1. non-crystalline Zr33.33O66.67 (at.%), B interstitial (B(i)), EF pinned at the VBM, B reservoir: α-rhombohedral boron, site-averaged: DFT-r2SCAN (remark: the same calculation in HSE06 failed its lab check; a learned potential made the glass) E_f (q = +3) -8.29 eV, E_f (q = +2) -4.89 eV, E_f (q = +1) -1.48 eV
2. C3H10Cl2N2O4 in P-1: r2SCAN+rVV10 energy separation ΔE to the next valence band 0.01 eV
3. triclinic Sb6O5F8 in #1: r2SCAN+rVV10 cell volume per atom 16.9 Å3/atom
4. cubic lanthanum nickel phosphide La12Ni6P in #204: DFT-r2SCAN density 6.57 g cm⁻³